{"compound": "AlIn₂MgSr", "space_group": "I-4m2, #119", "method": "PET-OMAD-S (machine-learned potential)", "lowest zone-centre optic mode frequency (negative when imaginary) [cm⁻¹]": 59.39}
{"compound": "MnTa₂B₂", "space_group": "P4/mbm, #127", "method": "r2SCAN", "Fermi-level density of states [per eV per atom]": 0.41}